DFT results

crystal, symmetry, case, functional, remark, result
trigonal Nb₃MoSe₂Te₆, P3m1, -, r2SCAN-L, -, N(E) within ~0.4 eV of EF 0.671 states/eV per atom
Pn-3m Cu2O(110) on R-3m RbPrSe2(10-14), -, -, r2SCAN+rVV10, -, interface separation energy 1.22 J/m^2; shortest distance across the interface 2.20 Å; interfacial dipole shift 0.54 eV
a-SiO (atomic ratio Si:O = 33.3:66.7), -, point defect Mo_{Si}, HSE06 hybrid DFT, this method missed its lab check; a learned potential made the glass; HSE06 spreads holes too much in silica, "1σ site-to-site variation in the vertical trap level above EV, charge state change +2 to +1 0.63 eV; 1σ site-to-site variation in the vertical trap level above EV, charge state change +1 to +2 0.28 eV; 1σ site-to-site variation in the vertical trap level above EV, charge state change +1 to 0 0.15 eV; 1σ site-to-site variation in the vertical trap level above EV, charge state change 0 to +1 0.10 eV; 1σ site-to-site variation in the vertical trap level above EV, charge state change -1 to 0 0.44 eV"
orthorhombic MoPO₄, Cmcm, -, "HSE06, on the structure from r2SCAN+U, of the electrons alone, at long wavelengths", -, refractive index anisotropy (Δn) 0.100; real part of the refractive index 1.873